With r²SCAN, we obtain for a neutral missing Sr atom in Sr3(BO3)P (P6_3/mmc) (4f site at (1/3, 2/3, 0.6), Sr-rich limit) a defect formation energy of 5.0 eV. Calculations on La2Ga (Pnma) with r²SCAN yield an avg. Bader charge (La) of 0.87 e and an avg. Bader charge (Ga) of -1.74 e. With r²SCAN, we obtain for Pd6GeSb (P4/mmm) a real relative permittivity (n² − k²) at 633 nm of -5.7 and an ε″(633 nm) of 42. Calculations on ScOs3B4 (Cmcm) with r²SCAN yield a stiffness coefficient c11 of 563 GPa, a stiffness coefficient c12 of 181 GPa, a stiffness coefficient c13 of 145 GPa, a stiffness coefficient c22 of 574 GPa, a stiffness coefficient c23 of 197 GPa and a stiffness coefficient c33 of 587 GPa. Calculations on NiSn2F6 (C2/c) with r2SCAN+U yield a mh* at 13° from [10−1] of 2.2 m_0, a b-axis hole effective mass of 8.2 m_0 and a mh* at 19° from [101] of 9.6 m_0. Calculations on a dilute solid solution of gallium in NbGe2 (niobium digermanide) (Pnma) with LDA yield a ΔH_sol(Ga) of 0.53 eV, a heat of solution of gallium at its solubility limit of 0.81 eV, a Ga-induced volume change per dopant atom of 1.3 Å3 and a ΔH_sol(saturation) − ΔH_sol(elemental reference) of 0.28 eV. With r²SCAN, we obtain for Ra(XeF2)5(AsF6)2 (Fmmm) an occupation n_2p per F atom of 5.5 and a fluorine 2p band centre (filled states only, valence band top at zero) of -2.72 eV. Calculations on interstitial O in GaAlO3 (Pna21) (in the growth that favours it most) with r2SCAN with HSE06 band edges (remark: further charges may be stable) yield a formation energy (EF = Eg/2) of 3.42 eV. With r²SCAN, we obtain for Zr3TiIn2 (Cmmm) a stiffness coefficient c44 of 69.2 GPa, a stiffness coefficient c55 of 82.3 GPa and a stiffness coefficient c66 of 55.2 GPa. Calculations on Sc2ZrO (Cmmm) with r²SCAN yield a width of the hyperbolic frequency range of 0.00 eV and an absorptive part ε2 of the interband dielectric function averaged from 800 to 2500 nm of 33. With r2SCAN with HSE06 band edges, we obtain for a Se interstitial in chalcopyrite silver selenogallate (I-42d) a trap level Et − Ev (+1/0) of 0.36 eV and a trap depth Ec − Et (+1/0) of 1.04 eV. Calculations on Sc3HfSb4 (Cmmm) with r2SCAN+rVV10 yield an interband imaginary permittivity ε″ at 3 eV of 14 and an interband imaginary permittivity ε″ at 5 eV of 8.0. With MACE-MPA-0 (machine-learned potential), we obtain for NiCuAl (Imma) a lowest optical-branch frequency at the BZ center (negative for an imaginary mode) of -86.97 cm-1. With BEEF-vdW, we obtain for Sr2AlNbO6 (I4/m) (remark: doubtful) a ΔEf of -3.1 eV atom⁻¹. Calculations on La2(HPO3)3 (Pnma) with r²SCAN yield a bulk modulus B of 67 GPa. With r²SCAN, we obtain for MgZr3Co4 (R-3m) a net spin moment of 0.3 μB per atom. With r²SCAN, we obtain for BaAu2Al (P6_3/mmc) an interband imaginary permittivity ε″ at 0.5 eV of 49, an interband imaginary permittivity ε″ at 0.75 eV of 33, an interband imaginary permittivity ε″ at 1 eV of 17, an interband imaginary permittivity ε″ at 1.25 eV of 11, an interband imaginary permittivity ε″ at 1.5 eV of 11 and an interband imaginary permittivity ε″ at 2 eV of 9.4. With rSCAN, we obtain for TaTiCo6 (I4mm) a net spin moment of 0.7 μB per atom. With r²SCAN, we obtain for Cd2OS (Cm) a ΔEf of -1.0 eV atom⁻¹. With r2SCAN+U, we obtain for BaCo2Si2O7 (C2/c) (600 K) a κ_lat of 1.2 W/m-K, an isotope-pure lattice thermal conductivity (LTC) of 1.2 W/m-K, a κL at 100 nm grain size of 1.1 W/m-K, a lattice heat diffusivity of 0.42 mm²/s, a volumetric heat capacity at constant volume of 2.78 MJ/(m³ K) and a heat-capacity-weighted anharmonic phonon linewidth as a percentage of frequency of 6.8. Calculations on SrLaMg2Ni (P4/mmm) with r²SCAN yield a magnitude of e²qQ/h at the La site of 20.0 MHz, a maximum lanthanum nuclear quadrupole resonance (NQR) frequency of 4.28 MHz, an EFG Vzz (Mg) of -2.84 ×10²¹ V/m², a η of the EFG at Mg of 0.38, a magnitude of e²qQ/h at the Mg site of 13.7 MHz and a maximum magnesium nuclear quadrupole resonance (NQR) frequency of 3.99 MHz. Calculations on HfRhPdGa (F-43m) with r²SCAN yield a Hf 5d PDOS at EF (states/eV/Hf atom) of 0.53, a Rh 4d PDOS at EF (states/eV/Rh atom) of 0.72, a Pd 4d PDOS at EF (states/eV/Pd atom) of 0.35, a Ga 4s PDOS at EF (states/eV/Ga atom) of 0.044 and a Ga 4p PDOS at EF (states/eV/Ga atom) of 0.49. With WC, we obtain for Ti5Rh4Pt(101) (P4/mmm) (11.4 Å slab) an E_vac − EF of 3.6 eV. Calculations on Fr3AuPo (P6_3/m) with r2SCAN+rVV10 yield a reflectivity at 450 nm of 19 %, a reflectivity at 550 nm of 18 %, a reflectivity at 633 nm of 14 % and a reflectivity at 650 nm of 13 %.